{"formula": "CuInHfSe3", "sg": "P21/m", "xc": "DFT (r2SCAN)", "heat of formation [eV/atom]": -0.9}
{"formula": "BaMg2Ge2", "sg": "I4/mmm", "xc": "DFT (r2SCAN)", "heat of formation [eV/atom]": -0.6}
{"formula": "Ni6BSn2", "sg": "Fm-3m", "xc": "MACE-MPA-0 (machine-learned potential)", "heat of formation [eV/atom]": -0.2}
{"formula": "HfWCSi", "sg": "R3m", "xc": "SevenNet-l3i5 (machine-learned potential)", "heat of formation [eV/atom]": -0.5}
{"formula": "MgCd3Te3S", "sg": "Cm", "xc": "AM05", "heat of formation [eV/atom]": -0.6}
{"formula": "SrLaSn2", "sg": "P4/mmm", "xc": "DFT (r2SCAN)", "heat of formation [eV/atom]": -0.7}
{"formula": "Ta2Cu", "sg": "I4/mmm", "xc": "DFT (r2SCAN)", "heat of formation [eV/atom]": 0.1}
{"formula": "Sr2CdGe2OS6", "sg": "P-421m", "xc": "r²SCAN+D3", "heat of formation [eV/atom]": -1.4}
{"formula": "HfGe2 (hafnium digermanide)", "sg": "P-4m2", "xc": "DFT (r2SCAN)", "heat of formation [eV/atom]": -0.4}
{"formula": "cubic CsSnCl3", "sg": "Pm-3m", "xc": "hybrid DFT (HSE06)", "heat of formation [eV/atom]": -1.5}
{"formula": "Sr2AgZn3", "sg": "Imm2", "xc": "DFT (r2SCAN)", "heat of formation [eV/atom]": -0.3}
{"formula": "Fe2CoGe", "sg": "P4/mmm", "xc": "DFT (r2SCAN)", "heat of formation [eV/atom]": -0.1}
{"formula": "La4AgAuN", "sg": "Cmcm", "xc": "DFT (r2SCAN)", "heat of formation [eV/atom]": -0.7}
{"formula": "LiOsO2F2", "sg": "P21/c", "xc": "DFT (r2SCAN)", "heat of formation [eV/atom]": -2.0}
{"formula": "Y2RhZn", "sg": "Amm2", "xc": "DFT (r2SCAN)", "heat of formation [eV/atom]": -0.6}
{"formula": "Cs2CdGeSO3", "sg": "P1", "xc": "PBEsol+D3(BJ)", "remark": "doubtful: it includes the strain energy of another functional's geometry", "heat of formation [eV/atom]": -1.5}
{"formula": "CsRbCu2SSe", "sg": "Amm2", "case": "SL with (m, n) = (1, 1)", "xc": "PET-MAD-S 1.6 (machine-learned potential)", "heat of formation [eV/atom]": -0.9}
{"formula": "NiCo3Ag3Cu", "sg": "P-4m2", "xc": "DFT (PBEsol)", "heat of formation [eV/atom]": 0.3}
{"formula": "BaBi3O4TeI", "sg": "Pmn21", "xc": "DFT (r2SCAN)", "heat of formation [eV/atom]": -1.5}
{"formula": "Ca4Rh", "sg": "Pm-3m", "xc": "DFT (r2SCAN)", "heat of formation [eV/atom]": -0.2}
{"formula": "CaRhGe3", "sg": "Cmmm", "xc": "DFT (r2SCAN)", "heat of formation [eV/atom]": -0.5}
{"formula": "W5Mo3", "sg": "P4/mmm", "xc": "DFT (r2SCAN)", "heat of formation [eV/atom]": 0.0}
{"formula": "TaNbMo2", "sg": "Fm-3m", "xc": "DFT (r2SCAN)", "heat of formation [eV/atom]": -0.2}
{"formula": "TiOF2 (titanium oxyfluoride)", "sg": "P4/mmm", "xc": "RPA@r²SCAN", "heat of formation [eV/atom]": -3.3}